Computed values

crystal, space group, method, result
CaZn2As2, P-3m1, r2SCAN meta-GGA, elastic constant (C11) 138 GPa; elastic constant (C12) 36.5 GPa; elastic constant (C13) 31.2 GPa; elastic constant (C33) 116 GPa; elastic constant (C44) 31.5 GPa; elastic constant (C14) 4.7 GPa
NaYSe2, R-3m, r2SCAN+rVV10, elastic constant (C11) 99.0 GPa; elastic constant (C12) 25.2 GPa; elastic constant (C13) 23.5 GPa; elastic constant (C33) 63.3 GPa; elastic constant (C44) 26.8 GPa; elastic constant (C14) 6.3 GPa
BaSiO3 (barium metasilicate), C2/c, r2SCAN meta-GGA, elastic constant (C44) 41.1 GPa; elastic constant (C55) 43.8 GPa; elastic constant (C66) 31.4 GPa; elastic constant (C15) 3.3 GPa; elastic constant (C25) -3.2 GPa; elastic constant (C35) 4.7 GPa
HfZr4Ru, C2/m, r2SCAN meta-GGA, elastic constant (C46) -9.2 GPa
C10H12ClN3O, P-1, r2SCAN+rVV10, elastic constant (C45) 3.3 GPa; elastic constant (C46) -1.2 GPa; elastic constant (C56) -0.4 GPa
NiFeSi2O6, C2/c, r2SCAN+U, elastic constant (C11) 224 GPa; elastic constant (C12) 77.6 GPa; elastic constant (C13) 65.6 GPa; elastic constant (C22) 184 GPa; elastic constant (C23) 96.2 GPa; elastic constant (C33) 297 GPa
MnFeTi2O6, P1, r2SCAN+U, elastic constant (C11) 327 GPa; elastic constant (C12) 162 GPa; elastic constant (C13) 115 GPa; elastic constant (C22) 301 GPa; elastic constant (C23) 110 GPa; elastic constant (C33) 248 GPa
SrAl2Te4, Cccm, r2SCAN+rVV10, elastic constant (C44) 10.1 GPa; elastic constant (C55) 18.7 GPa; elastic constant (C66) 22.0 GPa
SrRuSi3, I4mm, r2SCAN meta-GGA, elastic constant (C11) 124 GPa; elastic constant (C12) 89.8 GPa; elastic constant (C13) 86.2 GPa; elastic constant (C33) 178 GPa; elastic constant (C44) 51.0 GPa; elastic constant (C66) 58.9 GPa
La2(SO4)3 (lanthanum sulfate), C2/c, r2SCAN meta-GGA, elastic constant (C11) 119 GPa; elastic constant (C12) 40.0 GPa; elastic constant (C13) 15.5 GPa; elastic constant (C22) 121 GPa; elastic constant (C23) 35.7 GPa; elastic constant (C33) 79.4 GPa
Na6Hf2O7, P-1, r2SCAN meta-GGA, elastic constant (C44) 44.5 GPa; elastic constant (C55) 40.2 GPa; elastic constant (C66) 65.2 GPa; elastic constant (C14) 1.6 GPa; elastic constant (C15) -2.1 GPa; elastic constant (C16) -6.9 GPa
C5H4CuN3O, Pnma, r2SCAN+rVV10, elastic constant (C11) 25.8 GPa; elastic constant (C12) 14.1 GPa; elastic constant (C13) 15.1 GPa; elastic constant (C22) 30.1 GPa; elastic constant (C23) 21.3 GPa; elastic constant (C33) 31.6 GPa
half-Heusler HoPtBi, -, r2SCAN meta-GGA, elastic constant (C11) 163 GPa; elastic constant (C12) 70.0 GPa; elastic constant (C44) 48.1 GPa
Rh3Sn4, C2/m, r2SCAN meta-GGA, elastic constant (C44) 47.0 GPa; elastic constant (C55) 40.8 GPa; elastic constant (C66) 60.0 GPa; elastic constant (C15) -34.8 GPa; elastic constant (C25) 1.0 GPa; elastic constant (C35) -19.9 GPa
BaMg2Cu2, C2/m, r2SCAN meta-GGA, elastic constant (C11) 51.7 GPa; elastic constant (C12) 20.2 GPa; elastic constant (C13) 19.1 GPa; elastic constant (C22) 58.0 GPa; elastic constant (C23) 29.2 GPa; elastic constant (C33) 67.4 GPa
MgGa2S4, P-42m, r2SCAN meta-GGA, elastic constant (C11) 77.0 GPa; elastic constant (C12) 55.6 GPa; elastic constant (C13) 33.0 GPa; elastic constant (C33) 68.6 GPa; elastic constant (C44) 29.3 GPa; elastic constant (C66) 54.0 GPa
LaFeIn5, P4/mmm, r2SCAN meta-GGA, elastic constant (C11) 110 GPa; elastic constant (C12) 27.7 GPa; elastic constant (C13) 37.6 GPa; elastic constant (C33) 112 GPa; elastic constant (C44) 32.9 GPa; elastic constant (C66) 39.4 GPa
SrInSn4, Immm, r2SCAN meta-GGA, elastic constant (C11) 80.2 GPa; elastic constant (C12) 18.9 GPa; elastic constant (C13) 37.2 GPa; elastic constant (C22) 73.6 GPa; elastic constant (C23) 17.0 GPa; elastic constant (C33) 59.2 GPa
CaLa2Au8, C2/m, r2SCAN meta-GGA, elastic constant (C44) 14.1 GPa; elastic constant (C55) 29.2 GPa; elastic constant (C66) 21.9 GPa; elastic constant (C15) -13.6 GPa; elastic constant (C25) 1.7 GPa; elastic constant (C35) -16.6 GPa
La2RhCuAu, P2_1/m, r2SCAN meta-GGA, elastic constant (C44) 15.0 GPa; elastic constant (C55) 20.6 GPa; elastic constant (C66) 24.5 GPa; elastic constant (C15) 4.6 GPa; elastic constant (C25) -4.9 GPa; elastic constant (C35) -6.4 GPa
C4H16I4N2O2Pb, P2_1/c, r2SCAN+rVV10, elastic constant (C44) 7.8 GPa; elastic constant (C55) 6.1 GPa; elastic constant (C66) 6.4 GPa; elastic constant (C15) -0.1 GPa; elastic constant (C25) -0.3 GPa; elastic constant (C35) 1.6 GPa
BaAu2GeSeS3, P1, r2SCAN+rVV10, elastic constant (C24) -2.3 GPa; elastic constant (C25) 0.3 GPa; elastic constant (C26) 0.5 GPa; elastic constant (C34) -3.0 GPa; elastic constant (C35) -0.7 GPa; elastic constant (C36) -1.1 GPa
Sc3Ge4, Cmcm, r2SCAN meta-GGA, elastic constant (C44) 59.3 GPa; elastic constant (C55) 74.0 GPa; elastic constant (C66) 61.9 GPa
MnTi3Te6, R-3, r2SCAN meta-GGA, elastic constant (C11) 86.2 GPa; elastic constant (C12) 23.2 GPa; elastic constant (C13) 23.0 GPa; elastic constant (C33) 54.4 GPa; elastic constant (C44) 29.6 GPa; elastic constant (C14) -0.8 GPa